DFT results

ScAu2 (space group I4/mmm) by r2SCAN => density 13.27 g/cm^3, energy of cohesion 4.50 eV per atom, Fermi-level density of states 0.34 per eV per atom
VNi2NaS4 (space group P-42m) by r2SCAN => density 2.95 g/cm^3, signed distance to the hull of all other phases (positive above) 43 meV/atom, energy of cohesion 4.22 eV per atom, Fermi-level density of states 0.30 per eV per atom
K4Rb2S3 (space group C2/m) by r2SCAN => density 2.19 g/cm^3, energy of cohesion 2.77 eV per atom
sodium cyanate (space group I-4) by PBE => net magnetization 0.0 μB/atom
LaYFe4B4 (space group P4/mmm) by PBE => density 6.31 g/cm^3, signed distance to the hull of all other phases (positive above) 36 meV/atom, energy of cohesion 5.71 eV per atom, Fermi-level density of states 0.61 per eV per atom
ScBaSb (space group P4/nmm) by r2SCAN => net magnetization 0.6 μB/atom
Y2LuP3 (space group P-3m1) by PBE => density 5.55 g/cm^3, signed distance to the hull of all other phases (positive above) 2 meV/atom, energy of cohesion 5.47 eV per atom, Fermi-level density of states 0.10 per eV per atom
cubic antiperovskite K3OI, at 2 GPa by r2SCAN => calculated minimum direct energy gap 1.818 eV